DFT results

compound, method, result
LaSn3(110)/BaSrTi2O6(100) [perovskite (110)] stack, r2SCAN+rVV10, shortest nearest-neighbour distance across the interface 2.22 Å; interface dipole -0.514 eV
"GaSb(100)/CuInTe2(001) stack, lattice match 2", r2SCAN+rVV10, smallest atom-to-atom distance between the two slabs 2.52 Å
Ni3Sn4(20-1)/CaSO4(100) stack, r2SCAN+rVV10, shortest nearest-neighbour distance across the interface 2.26 Å; interface dipole 0.40 eV
Fm-3m NbN(100) on Fm-3m PbTe(100), r2SCAN+rVV10, shortest nearest-neighbour distance across the interface 3.04 Å; interface dipole -0.718 eV
ScAl3(100)/tetragonal GeO2(100) stack, r2SCAN+rVV10, shortest nearest-neighbour distance across the interface 1.77 Å; interface dipole -1.79 eV
TiAl3(001)/GaSb(100) stack, r2SCAN+rVV10, shortest nearest-neighbour distance across the interface 2.64 Å
Ag3Sn(001)/Cu2CdGeTe4(001) stack, r2SCAN+rVV10, shortest nearest-neighbour distance across the interface 2.60 Å; interface dipole -0.06 eV
TiAl(001)/rhombohedral GeTe(11-20) stack, r2SCAN+rVV10, shortest nearest-neighbour distance across the interface 2.48 Å; interface dipole 0.12 eV
TaAs(001)/Bi2OS2(001) stack, r2SCAN+rVV10, shortest nearest-neighbour distance across the interface 2.39 Å
P42/nmc HfO2(100) on I-4 Cu2ZnSnS4(100), r2SCAN+rVV10, shortest nearest-neighbour distance across the interface 1.69 Å
Fm-3m Pt(110) on R-3m B6As(01-12), r2SCAN+rVV10, shortest nearest-neighbour distance across the interface 2.06 Å; interface dipole 0.326 eV
CoSi2(111)/YScO3(110) stack, r2SCAN+rVV10, shortest nearest-neighbour distance across the interface 1.71 Å; interface dipole 3.50 eV